Simulation summary

ScTi6Ge4 (R-3m, No. 166) was studied in DFT (r2SCAN), where its energy above the convex hull equals 122 meV/atom, its E_coh equals 4.97 eV/atom, its electronic DOS g(EF) equals 0.72 per eV per atom, its bare electronic specific heat coefficient γ equals 18.8 mJ/(mol K²) and its mass per unit volume equals 5.55 g/cm3.
SrMgZnSn2 (P4/nmm, No. 129) was studied in DFT (r2SCAN), where its energy above the convex hull equals 0.0 meV/atom, its E_coh equals 2.78 eV/atom, its electronic DOS g(EF) equals 0.24 per eV per atom, its bare electronic specific heat coefficient γ equals 2.80 mJ/(mol K²), its mass per unit volume equals 5.29 g/cm3 and its formation energy with SOC equals -0.479 eV/atom.
Within DFT (r2SCAN), Mg5Ag6Ge (Immm) is found to have an energy above the convex hull of 75 meV/atom, an E_coh of 2.60 eV/atom, an electronic DOS g(EF) of 0.25 per eV per atom, a bare electronic specific heat coefficient γ of 7.0 mJ/(mol K²) and a mass per unit volume of 6.51 g/cm3.
Within r2SCAN+rVV10, WMo3Te4S4 (P-6m2, No. 187) is found to have an energy above the convex hull of 87 meV/atom, an E_coh of 4.60 eV/atom, an electronic DOS g(EF) of 0.10 per eV per atom, a bare electronic specific heat coefficient γ of 2.8 mJ/(mol K²), a mass per unit volume of 7.14 g/cm3 and a formation energy with SOC of -0.532 eV/atom.
Within DFT (r2SCAN), Ni2RhCu5 (C2/m, No. 12) is found to have an energy above the convex hull of 66 meV/atom, an E_coh of 4.21 eV/atom, an electronic DOS g(EF) of 0.94 per eV per atom, a bare electronic specific heat coefficient γ of 17.76 mJ/(mol K²) and a mass per unit volume of 9.68 g/cm3.
Within r2SCAN+rVV10, Ba2SnAs2 (P4/mbm, No. 127) is found to have an energy above the convex hull of 112 meV/atom, an E_coh of 3.81 eV/atom, an electronic DOS g(EF) of 0.49 per eV per atom, a bare electronic specific heat coefficient γ of 5.75 mJ/(mol K²), a mass per unit volume of 5.90 g/cm3 and a formation energy with SOC of -1.001 eV/atom.
MoNi15Al4 (P4/mmm, No. 123) was studied in DFT (r2SCAN), where its energy above the convex hull equals 1 meV/atom, its E_coh equals 4.84 eV/atom, its electronic DOS g(EF) equals 0.48 per eV per atom, its bare electronic specific heat coefficient γ equals 22.6 mJ/(mol K²) and its mass per unit volume equals 8.13 g/cm3.
CuAg7 (P4/mmm, No. 123) was studied in DFT (r2SCAN), where its energy above the convex hull equals 32 meV/atom, its E_coh equals 2.97 eV/atom, its electronic DOS g(EF) equals 0.26 per eV per atom, its bare electronic specific heat coefficient γ equals 4.96 mJ/(mol K²) and its mass per unit volume equals 10.26 g/cm3.
Within DFT (r2SCAN), Ni2Nb9S6 (P-62m, No. 189) is found to have an energy above the convex hull of 0.0 meV/atom, an E_coh of 5.89 eV/atom, an electronic DOS g(EF) of 0.39 per eV per atom, a bare electronic specific heat coefficient γ of 15.5 mJ/(mol K²) and a mass per unit volume of 6.17 g/cm3.
CaNiSb (Pnma, No. 62) was studied in DFT (r2SCAN), where its energy above the convex hull equals 15 meV/atom, its E_coh equals 3.83 eV/atom, its electronic DOS g(EF) equals 0.54 per eV per atom, its bare electronic specific heat coefficient γ equals 3.84 mJ/(mol K²), its mass per unit volume equals 5.93 g/cm3 and its formation energy with SOC equals -0.731 eV/atom.
Within DFT (r2SCAN), NiRh4 (R-3m, No. 166) is found to have an energy above the convex hull of 30 meV/atom, an E_coh of 5.25 eV/atom, an electronic DOS g(EF) of 1.22 per eV per atom, a bare electronic specific heat coefficient γ of 14.35 mJ/(mol K²) and a mass per unit volume of 11.82 g/cm3.
La6In2CO (Fm-3m, No. 225) was studied in DFT (r2SCAN), where its energy above the convex hull equals 0.0 meV/atom, its E_coh equals 4.96 eV/atom, its electronic DOS g(EF) equals 0.45 per eV per atom, its bare electronic specific heat coefficient γ equals 10.7 mJ/(mol K²) and its mass per unit volume equals 6.56 g/cm3.
Within DFT (r2SCAN), Ni2Au (Fd-3m, No. 227) is found to have an energy above the convex hull of 140 meV/atom, an E_coh of 4.10 eV/atom, an electronic DOS g(EF) of 0.81 per eV per atom, a bare electronic specific heat coefficient γ of 5.76 mJ/(mol K²), a mass per unit volume of 13.69 g/cm3 and a formation energy with SOC of 0.126 eV/atom.
Within DFT (r2SCAN), Pd8Al2Si (C2/m, No. 12) is found to have an energy above the convex hull of 38 meV/atom, an E_coh of 4.71 eV/atom, an electronic DOS g(EF) of 0.32 per eV per atom, a bare electronic specific heat coefficient γ of 8.2 mJ/(mol K²) and a mass per unit volume of 9.53 g/cm3.
Ni3CuSi6 (R-3m, No. 166) was studied in DFT (r2SCAN), where its energy above the convex hull equals 12 meV/atom, its E_coh equals 4.90 eV/atom, its electronic DOS g(EF) equals 0.16 per eV per atom, its bare electronic specific heat coefficient γ equals 3.8 mJ/(mol K²) and its mass per unit volume equals 5.17 g/cm3.
Within DFT (r2SCAN), TiMn3Rh4 (P4/mmm, No. 123) is found to have an energy above the convex hull of 27 meV/atom, an E_coh of 5.11 eV/atom, an electronic DOS g(EF) of 0.51 per eV per atom, a bare electronic specific heat coefficient γ of 9.68 mJ/(mol K²) and a mass per unit volume of 9.12 g/cm3.
V6NiPd (Pm-3, No. 200) was studied in DFT (r2SCAN), where its energy above the convex hull equals 15 meV/atom, its E_coh equals 4.75 eV/atom, its electronic DOS g(EF) equals 0.94 per eV per atom, its bare electronic specific heat coefficient γ equals 17.68 mJ/(mol K²) and its mass per unit volume equals 7.42 g/cm3.
Within r2SCAN+rVV10, La6Bi2AsTe3 (C2/m, No. 12) is found to have an energy above the convex hull of 13 meV/atom, an E_coh of 5.11 eV/atom, an electronic DOS g(EF) of 0.42 per eV per atom, a bare electronic specific heat coefficient γ of 12.0 mJ/(mol K²), a mass per unit volume of 6.97 g/cm3 and a formation energy with SOC of -1.680 eV/atom.
BaSr2Ni (Pnna) was studied in DFT (r2SCAN), where its energy above the convex hull equals 79 meV/atom, its E_coh equals 2.52 eV/atom, its electronic DOS g(EF) equals 0.44 per eV per atom, its bare electronic specific heat coefficient γ equals 4.12 mJ/(mol K²) and its mass per unit volume equals 3.49 g/cm3.
Within DFT (r2SCAN), MgAgGa2 (P4/mmm, No. 123) is found to have an energy above the convex hull of 62 meV/atom, an E_coh of 2.63 eV/atom, an electronic DOS g(EF) of 0.31 per eV per atom, a bare electronic specific heat coefficient γ of 2.88 mJ/(mol K²) and a mass per unit volume of 6.46 g/cm3.
Zr6O (Pnma, No. 62) was studied in DFT (r2SCAN), where its energy above the convex hull equals 47 meV/atom, its E_coh equals 6.11 eV/atom, its electronic DOS g(EF) equals 0.79 per eV per atom, its bare electronic specific heat coefficient γ equals 13.09 mJ/(mol K²) and its mass per unit volume equals 6.52 g/cm3.
ScPt2Si3 (C2/m, No. 12) was studied in DFT (r2SCAN), where its energy above the convex hull equals 39 meV/atom, its E_coh equals 5.74 eV/atom, its electronic DOS g(EF) equals 0.39 per eV per atom, its bare electronic specific heat coefficient γ equals 5.46 mJ/(mol K²), its mass per unit volume equals 8.78 g/cm3 and its formation energy with SOC equals -0.830 eV/atom.
Within DFT (r2SCAN), BaIr2O6 (P-31m) is found to have an energy above the convex hull of 21 meV/atom, an E_coh of 5.11 eV/atom, an electronic DOS g(EF) of 0.10 per eV per atom, a bare electronic specific heat coefficient γ of 2.16 mJ/(mol K²), a mass per unit volume of 7.55 g/cm3 and a formation energy with SOC of -1.451 eV/atom.
Within r2SCAN+U+rVV10, Rb2CuBr3Cl (Immm, No. 71) is found to have an energy above the convex hull of 31 meV/atom, an electronic DOS g(EF) of 0.14 per eV per atom, a bare electronic specific heat coefficient γ of 2.38 mJ/(mol K²) and a mass per unit volume of 4.02 g/cm3.
Sr5LaSe6 (C2/m, No. 12) was studied in r2SCAN+rVV10, where its energy above the convex hull equals 30 meV/atom, its E_coh equals 4.85 eV/atom, its electronic DOS g(EF) equals 0.23 per eV per atom, its bare electronic specific heat coefficient γ equals 6.5 mJ/(mol K²) and its mass per unit volume equals 4.88 g/cm3.
ScRu2Si2 (Pbcm, No. 57) was studied in DFT (r2SCAN), where its energy above the convex hull equals 14 meV/atom, its E_coh equals 6.05 eV/atom, its electronic DOS g(EF) equals 0.11 per eV per atom, its bare electronic specific heat coefficient γ equals 1.35 mJ/(mol K²) and its mass per unit volume equals 6.89 g/cm3.
Within DFT (r2SCAN), YNiAl4 (Pmma, No. 51) is found to have an energy above the convex hull of 64 meV/atom, an E_coh of 4.37 eV/atom, an electronic DOS g(EF) of 0.46 per eV per atom, a bare electronic specific heat coefficient γ of 6.54 mJ/(mol K²) and a mass per unit volume of 4.15 g/cm3.
Within r2SCAN+U+rVV10, Fr3Mn2I8 (R-3m, No. 166) is found to have an energy above the convex hull of 78 meV/atom, an electronic DOS g(EF) of 0.54 per eV per atom, a bare electronic specific heat coefficient γ of 16.5 mJ/(mol K²), a mass per unit volume of 4.86 g/cm3 and a formation energy with SOC of -1.149 eV/atom.
Within DFT (r2SCAN), Ni15Ge4Si (P4/mmm) is found to have an energy above the convex hull of 0.0 meV/atom, an E_coh of 4.78 eV/atom, an electronic DOS g(EF) of 0.47 per eV per atom, a bare electronic specific heat coefficient γ of 22.4 mJ/(mol K²) and a mass per unit volume of 9.14 g/cm3.
Ca2LaCu2 (P4/mbm) was studied in DFT (r2SCAN), where its energy above the convex hull equals 63 meV/atom, its E_coh equals 3.23 eV/atom, its electronic DOS g(EF) equals 0.77 per eV per atom, its bare electronic specific heat coefficient γ equals 9.05 mJ/(mol K²) and its mass per unit volume equals 4.34 g/cm3.
Within DFT (r2SCAN), YSc3Ga4 (P4/mmm, No. 123) is found to have an energy above the convex hull of 89 meV/atom, an E_coh of 4.06 eV/atom, an electronic DOS g(EF) of 0.42 per eV per atom, a bare electronic specific heat coefficient γ of 7.84 mJ/(mol K²) and a mass per unit volume of 5.31 g/cm3.
Zr3Pt (Pm-3n, No. 223) was studied in DFT (r2SCAN), where its energy above the convex hull equals 31 meV/atom, its E_coh equals 6.29 eV/atom, its electronic DOS g(EF) equals 1.21 per eV per atom, its bare electronic specific heat coefficient γ equals 11.40 mJ/(mol K²), its mass per unit volume equals 9.66 g/cm3 and its formation energy with SOC equals -0.604 eV/atom.